DFT results

Compound	Space group	Theory	Result
B1 ScSb	-	GGA-PBE	unit cell volume 203.4 Å³; number of atoms in the cell 8
antifluorite Li2Te	Fm-3m	PET-OMat-S (machine-learned potential)	unit cell volume (12 atoms) 276.0 Å³
BiMgCaSrSb	Cmc2<sub>1</sub>	GGA-PBEsol	unit cell volume 623.4 Å³; number of atoms in the cell 20; volume per atom 31.17 Å³
Sn<sub>4</sub>PtNiFe<sub>2</sub>V<sub>4</sub>	I-4	r²SCAN	unit cell volume 403.9 Å³; number of formula units Z 2